Calculated properties

At the r²SCAN+rVV10 level, a-HfLaSiOxNy (Hf:La:Si = 50:39:11, O:N = 74:26) (remark: a learned potential made the glass) shows a density of 7.57 g/cc.

At the r²SCAN level, tetragonal La₂Ni₃AuSn₄ (P4̄m2, tetragonal) shows a density of 8.82 g/cc.

According to r²SCAN+rVV10, a-Al₀.₆Ca₀.₂₆Ba₀.₀₈Si₀.₀₆O₁.₃₆ (remark: a learned potential made the glass) has a density of 3.240 g/cc, a modulus of elasticity of 93.629 GPa, a mean coordination of the cations of 5.016, an avg. bond length of 2.107 Å and an energy of formation ΔE_f of -3.252 eV per atom.

At the r²SCAN level, hexagonal Co₃Pd (P6₃/mmc, hexagonal) shows a density of 9.89 g/cc, a decomposition energy (negative if stable) of 24 meV atom⁻¹, a cohesive energy E_c of 4.56 eV per atom and a DOS at the Fermi level of 0.44 per eV per atom.

According to r²SCAN, tetragonal CdZnGe₂Sb₄ (I4̄, tetragonal) has a density of 5.60 g/cc, a decomposition energy (negative if stable) of 33 meV atom⁻¹ and a cohesive energy E_c of 2.59 eV per atom.

At the r²SCAN+rVV10 level, monoclinic MgNb₂RuSe₆ (P2/m, monoclinic) shows a density of 6.57 g/cc, a decomposition energy (negative if stable) of 79 meV atom⁻¹, a cohesive energy E_c of 4.75 eV per atom and a DOS at the Fermi level of 0.17 per eV per atom.

At the r²SCAN+rVV10 level, Pb2Sb (P-3m1) (no spin) shows a density of 9.32 g/cc, a cohesive energy E_c of 2.95 eV per atom and a DOS at the Fermi level of 0.529 per eV per atom.

According to GGA-PBEsol, monoclinic KMgCuSe₂ (P2/c, monoclinic) has a density of 3.709 g/cc, a nearest-neighbor distance averaged over all atoms of 2.543 Å, a unit-cell edge length a of 7.420 Å, a unit-cell parameter b of 5.534 Å, a cell length c of 6.541 Å and an angle β between the conventional lattice vectors a and c of 108.2 degrees.